Computed values

Compound, Space group, Theory, Result
Cl2 Cu3 S2, "I213, no. 199", GGA-PBEsol, unit cell volume (28 atoms) 561.4 Å³
Al5 As3 Ga1 P2 Sb1, "Cm, no. 8", GFN1-xTB (tight binding), unit cell volume (24 atoms) 535.1 Å³; volume per atom 22.30 Å³